DFT results

orthorhombic Cd3Zn2Al2Te8 (F222) / r2SCAN meta-GGA / theoretical density 5.30 g/cm3 / cohesive energy (E_coh) 2.65 eV atom⁻¹
orthorhombic Hg4OF2 (Fdd2) / r²SCAN+rVV10 / theoretical density 10.47 g/cm3 / energy relative to the most stable decomposition products 23 meV per atom / cohesive energy (E_coh) 1.98 eV atom⁻¹
orthorhombic Mg3SbAs (Pnma) / r²SCAN+rVV10 / theoretical density 3.66 g/cm3 / energy relative to the most stable decomposition products 51 meV per atom / cohesive energy (E_coh) 2.85 eV atom⁻¹
ScSiBr (P-3m1) / DFT (PBE) / theoretical density 3.43 g/cm3 / energy relative to the most stable decomposition products 86 meV per atom / cohesive energy (E_coh) 4.42 eV atom⁻¹ / D(E_F) 0.24 per eV per atom